First-principles data

We ran r²SCAN+rVV10 on K₂ScUSe₄ [P2/m, monoclinic] and found that its energy above hull (E_hull) is 20 meV per atom, its cohesion energy is 4.60 eV/atom, its DOS at EF is 0.07 per eV per atom, its unrenormalized Sommerfeld coefficient γ0 is 1.28 mJ/(mol K²), its density ρ is 5.01 g/cm³ and its formation energy with SOC is -1.730 eV/atom.
We ran r²SCAN+rVV10 on Nb₃VS₈ [R3̄m, rhombohedral] and found that its energy above hull (E_hull) is 64 meV per atom, its cohesion energy is 5.31 eV/atom, its DOS at EF is 0.40 per eV per atom, its unrenormalized Sommerfeld coefficient γ0 is 11.4 mJ/(mol K²) and its density ρ is 4.10 g/cm³.
When Sc₁₁Co₄Ga₉ [Cmmm, orthorhombic] is calculated with r²SCAN, the energy above hull (E_hull) is 11 meV per atom, the cohesion energy is 4.28 eV/atom, the DOS at EF is 0.48 per eV per atom, the unrenormalized Sommerfeld coefficient γ0 is 26.9 mJ/(mol K²) and the density ρ is 5.42 g/cm³.
When SrPtGaAl₂ [I4mm, tetragonal] is calculated with r²SCAN, the energy above hull (E_hull) is 36 meV per atom, the cohesion energy is 4.31 eV/atom, the DOS at EF is 0.36 per eV per atom, the unrenormalized Sommerfeld coefficient γ0 is 4.25 mJ/(mol K²), the density ρ is 6.64 g/cm³ and the formation energy with SOC is -0.800 eV/atom.
When LaRuAsO [P4/nmm, tetragonal] is calculated with r²SCAN, the energy above hull (E_hull) is 0.0 meV per atom, the cohesion energy is 6.08 eV/atom, the DOS at EF is 0.21 per eV per atom, the unrenormalized Sommerfeld coefficient γ0 is 2.00 mJ/(mol K²) and the density ρ is 7.54 g/cm³.
When ordered CaPtIn₁.₅Ga₀.₅ [Cm, monoclinic] is calculated with r²SCAN, the energy above hull (E_hull) is 10 meV per atom, the cohesion energy is 4.02 eV/atom, the DOS at EF is 0.39 per eV per atom, the unrenormalized Sommerfeld coefficient γ0 is 3.72 mJ/(mol K²), the density ρ is 8.44 g/cm³ and the formation energy with SOC is -0.809 eV/atom.
When La₃Cu₄ [Cmcm, orthorhombic] is calculated with r²SCAN, the energy above hull (E_hull) is 38 meV per atom, the cohesion energy is 4.05 eV/atom, the DOS at EF is 0.82 per eV per atom, the unrenormalized Sommerfeld coefficient γ0 is 13.51 mJ/(mol K²) and the density ρ is 7.25 g/cm³.
When Sc₅Te [P4/mmm, tetragonal] is calculated with r²SCAN, the energy above hull (E_hull) is 87 meV per atom, the cohesion energy is 4.11 eV/atom, the DOS at EF is 0.92 per eV per atom, the unrenormalized Sommerfeld coefficient γ0 is 12.96 mJ/(mol K²), the density ρ is 4.05 g/cm³ and the formation energy with SOC is -0.374 eV/atom.
We ran r²SCAN on Ca2NiRuSn4 [Amm2] and found that its energy above hull (E_hull) is 5 meV per atom, its cohesion energy is 3.98 eV/atom, its DOS at EF is 0.37 per eV per atom, its unrenormalized Sommerfeld coefficient γ0 is 6.96 mJ/(mol K²), its density ρ is 6.80 g/cm³ and its formation energy with SOC is -0.463 eV/atom.
We ran r²SCAN on CaYMg₁₇ [R3m, rhombohedral] and found that its energy above hull (E_hull) is 14 meV per atom, its cohesion energy is 1.89 eV/atom, its DOS at EF is 0.42 per eV per atom, its unrenormalized Sommerfeld coefficient γ0 is 18.8 mJ/(mol K²) and its density ρ is 1.94 g/cm³.
When CrPd₄Cu₃ [P4/mmm, tetragonal] is calculated with r²SCAN, the energy above hull (E_hull) is 0.0 meV per atom, the cohesion energy is 4.08 eV/atom, the DOS at EF is 0.48 per eV per atom, the unrenormalized Sommerfeld coefficient γ0 is 9.04 mJ/(mol K²) and the density ρ is 10.22 g/cm³.
We ran r²SCAN on Y8Pt [P-62m] and found that its energy above hull (E_hull) is 37 meV per atom, its cohesion energy is 4.59 eV/atom, its DOS at EF is 0.95 per eV per atom, its unrenormalized Sommerfeld coefficient γ0 is 20.07 mJ/(mol K²), its density ρ is 5.49 g/cm³ and its formation energy with SOC is -0.294 eV/atom.
We ran r²SCAN+rVV10 on PdCrTe₄ [P2/m, monoclinic] and found that its energy above hull (E_hull) is 14 meV per atom, its cohesion energy is 3.39 eV/atom, its DOS at EF is 0.33 per eV per atom, its unrenormalized Sommerfeld coefficient γ0 is 4.68 mJ/(mol K²), its density ρ is 7.26 g/cm³ and its formation energy with SOC is -0.351 eV/atom.
When MgAuGa [Pnma, orthorhombic] is calculated with r²SCAN, the energy above hull (E_hull) is 0.0 meV per atom, the cohesion energy is 3.10 eV/atom, the DOS at EF is 0.30 per eV per atom, the unrenormalized Sommerfeld coefficient γ0 is 2.13 mJ/(mol K²), the density ρ is 8.93 g/cm³ and the formation energy with SOC is -0.466 eV/atom.
We ran r²SCAN on Mg₂Pd₂Sn [Immm, orthorhombic] and found that its energy above hull (E_hull) is 90 meV per atom, its cohesion energy is 3.51 eV/atom, its DOS at EF is 0.37 per eV per atom, its unrenormalized Sommerfeld coefficient γ0 is 4.35 mJ/(mol K²), its density ρ is 6.75 g/cm³ and its formation energy with SOC is -0.526 eV/atom.
We ran r²SCAN on V₂Mn [Cmcm, orthorhombic] and found that its energy above hull (E_hull) is 14 meV per atom, its cohesion energy is 4.33 eV/atom, its DOS at EF is 0.51 per eV per atom, its unrenormalized Sommerfeld coefficient γ0 is 3.60 mJ/(mol K²) and its density ρ is 6.89 g/cm³.